Calculated properties

According to PET-OMat-S (machine-learned potential), LaAu5 (space group #191) has an elastic constant C44 of 12.74 GPa, a ν_H of 0.410, a v_L (polycrystal) of 3.027 km/s, a shear sound speed (polycrystalline) of 1.183 km/s and a θ_D from elastic constants of 143.6 K. According to HSE06, Co_Ga in huntite-type NdGa3(BO3)4 (remark: 4f levels left out) has a (+/0) level relative to the valence band maximum of 0.51 eV, a (+/0) level's depth below the conduction band minimum of 6.13 eV, a (0/-) level relative to the valence band maximum of 2.29 eV, a (0/-) level's depth below the conduction band minimum of 4.35 eV, a (-/2-) level relative to the valence band maximum of 6.18 eV and a (-/2-) level's depth below the conduction band minimum of 0.46 eV.